Simulation summary

With r2SCAN, we obtain for Li4P4O8N4H4·4H2O [P-1] an energy offset between the first and second valence bands of 0.69 eV.
Calculations on monoclinic Ni₂Te₄I [C2/m] with r2SCAN+rVV10 yield a shear modulus μ of 12 GPa and a Young's modulus of 33 GPa.
Calculations on orthorhombic Ba₂InAlO₅ [Imma] with r2SCAN yield a frequency of the most intense IR-active phonon of 777 cm^-1, an absolute infrared intensity of the most intense band of 884 km/mol, a total infrared absorption intensity of 6137 km/mol and a highest polar longitudinal optical phonon frequency of 843 cm^-1.
With r2SCAN, we obtain for triclinic La₃SbO₇ [P1̄] a K_0 of 142 GPa.
With rSCAN, we obtain for anti-NiAs-type NbN (P = 1.5 GPa, initial structure type NiAs) (remark: doubtful: it includes the strain energy of another functional's geometry) an enthalpy relative to the P63/mmc phase of -35.92 meV atom⁻¹.
With r2SCAN + spin-orbit coupling, we obtain for electrons in the conduction band of rhombohedral Sb₂Te₂S [R3̄m] (remark: The undoped crystal's own electrons and holes change the coefficient by 10 μV/K or more up to 10¹⁸ per cm³ at 300 K, up to 10¹⁹ at 600 K and up to 10¹⁹ at 900 K, and the second set's often at heavier doping and lower temperature too. Those values hang on the gap, and on giving electrons and holes the same relaxation time. r2SCAN usually makes a gap too narrow. HSE06 gives these bands a gap of 0.15 eV) a thermoelectric power at 900 K and a carrier density of 1e+18 cm⁻³ of -17 μV/K, a thermoelectric power at 900 K and a carrier density of 1e+19 cm⁻³ of -142 μV/K and a thermoelectric power at 900 K and a carrier density of 1e+20 cm⁻³ of -156 μV/K.
With r2SCAN, we obtain for tetragonal Ca₂YSn₉ [P4/mmm] a calcium electric field gradient (V_zz) of 0.16 ×10²¹ V/m², an EFG asymmetry parameter η at the Ca site of 0.00, a modulus of the calcium nuclear quadrupole coupling e²Qq/h of 0.155 MHz, a frequency of the uppermost Ca NQR line of 0.033 MHz, an yttrium electric field gradient (V_zz) of -1.03 ×10²¹ V/m² and an EFG asymmetry parameter η at the Y site of 0.00.
Calculations on a neutral missing Y atom in monoclinic Y₈Rh₅C₁₂ [C2/m] (under Y-rich conditions, 4i site with fractional coordinates 0.45, 0, 0.71) with r2SCAN yield a defect formation enthalpy ΔH_f of 3.98 eV.
With r2SCAN, we obtain for monoclinic Ca₄CoNi₂C₅ [C2/m] a cell volume per atom of 15.6 A^3/atom.
Calculations on the orthorhombic lanthanum scandate (100)/orthorhombic Bi₂MoO₆(100) heterojunction with r2SCAN+rVV10 with HSE06 band edges yield an E_v(LaScO₃) - E_v(Bi₂MoO₆) of 0.02 eV and an E_c(LaScO₃) - E_c(Bi₂MoO₆) of 2.82 eV.
Calculations on orthorhombic Ba₅In₄Te₄S₇ [Imm2] with r2SCAN+rVV10 and r2SCAN yield an electron Fröhlich parameter α_e of 1.12, an E_b (electron polaron) of 25 meV, an electron-polaron mass m_pol of 0.29 m_0 and a ⟨ħω_LO⟩ of 22 meV.
Calculations on monoclinic SrPdNpS₃ [P2₁/m] with r2SCAN yield a magnetisation μ_0M of 0.29 T.
With r2SCAN, we obtain for the (100) facet of orthorhombic CaRhIn₄ [Pmma] (outermost layer a half layer of In, subsurface In and CaRhIn) an azimuthally averaged tensile surface stress of 0.3 N/m.
With r2SCAN, we obtain for hexagonal ZrVB₄ [P6/mmm] a reflectivity at 589 nm of 52.39 %, an index of refraction n for 589 nm light of 2.631, an index of refraction n for 193 nm light of 1.924 and an optical extinction coefficient at a wavelength of 193 nm of 1.737.
Calculations on orthorhombic Bi₂VO₅ [Pbcn] with HSE06 yield a maximum atomic magnetic moment μ_max of 0.72 μB, a magnetisation μ_0M of 0.00 T and an energy advantage of parallel spin alignment over the best alternative arrangement of -9 meV per magnetic atom.
Calculations on Fe4ZnGa11 [P2/m] with r2SCAN yield a maximum spin moment within an atomic sphere of 1.22 μB.
With PBEsol, we obtain for tetragonal LiNiBr₄ [I4̄] (remark: not the ground state) a K_0 of 7 GPa.
With PBEsol, we obtain for trigonal MgZn₂P₂ [P3̄m1] a m_h* (harmonic average over directions) of 0.280 m_0, a Voigt–Reuss–Hill shear modulus of 42.96 GPa, a Hill-averaged Young's modulus of 109.2 GPa, a second-order elastic constant C11 of 159.4 GPa and a second-order elastic constant C12 of 56.61 GPa.
Calculations on holes in the valence band of rhombohedral NaNdSe₂ [R3̄m] with r2SCAN + spin-orbit coupling yield a thermoelectric power at 300 K and a carrier density of 1e+18 cm⁻³ of 571 μV/K, a thermoelectric power at 300 K and a carrier density of 1e+19 cm⁻³ of 374 μV/K, a thermoelectric power at 300 K and a carrier density of 1e+20 cm⁻³ of 187 μV/K and a thermoelectric power at 300 K and a carrier density of 1e+21 cm⁻³ of 52 μV/K.
With r2SCAN, we obtain for cubic LaMgRh₄ [F4̄3m] a Rh–Rh nearest-neighbor distance of 2.64 Å, a minimum lanthanum–rhodium bond distance d_min of 3.11 Å and a minimum magnesium–rhodium bond distance d_min of 3.11 Å.
With r2SCAN, we obtain for tetragonal Mg₁₄AgAl [P4/mmm] a PDOS(E_F) of silver 4d orbitals per eV per atom of Ag of 0.030 and a PDOS(E_F) of aluminum 3p orbitals per eV per atom of Al of 0.55.
With r2SCAN, we obtain for monoclinic BaPd(SeO₃)₂ [C2/c] a convex hull distance ΔE_hull of 0.0 meV atom⁻¹, a cohesive energy E_c of 4.21 eV atom⁻¹ and a ρ of 4.78 g/cm^3.
With PBEsol, we obtain for tetragonal CoNi₂Ga [P4/mmm] an electronic density of states near the Fermi level (within about 0.2 eV) of 1.075 states/eV per atom, a mean magnitude of the group velocity on the Fermi surface of 2.078 10⁵ m/s, a spin polarization around the Fermi energy of -68.85 % and a highest spin magnetic moment among all atomic sites of 1.231 μB.
Calculations on La3Ir2B2N3 [I4/mmm] with r2SCAN yield a Drude plasma frequency of 3.14 eV, an RMS Fermi velocity of 4.82 ×10⁵ m/s, a product of electrical resistivity ρ and carrier mean free path λ of 25.3 ×10⁻¹⁶ Ω m², a lowest free-carrier plasma energy of 2.42 eV, a maximum plasma energy ħω_p of 3.45 eV and a figure of merit ρλ along the optimal transport axis of 20.4 ×10⁻¹⁶ Ω m².